Simulation summary

[DFT (r2SCAN)] Mg2TiO4 (P4122): sum of the elastic compliance constants s11 and s12 at 0 K = 4.80 1/TPa, elastic compliance S13 at 0 K = -2.69 1/TPa, elastic compliance S33 at 0 K = 7.64 1/TPa
[r2SCAN+rVV10] gamma-GaSe (R3m): sum of the elastic compliance constants s11 and s12 at 0 K = 8.04 1/TPa, elastic compliance S13 at 0 K = -2.58 1/TPa, elastic compliance S33 at 0 K = 33.7 1/TPa
[r2SCAN+rVV10] 1T-S2Zr (P-3m1): sum of the elastic compliance constants s11 and s12 at 0 K = 6.05 1/TPa, elastic compliance S13 at 0 K = -1.40 1/TPa, elastic compliance S33 at 0 K = 29.2 1/TPa
[r2SCAN+rVV10] tetradymite-type Bi2SeTe2 (R-3m): sum of the elastic compliance constants s11 and s12 at 0 K = 13.3 1/TPa, elastic compliance S13 at 0 K = -7.37 1/TPa, elastic compliance S33 at 0 K = 39.6 1/TPa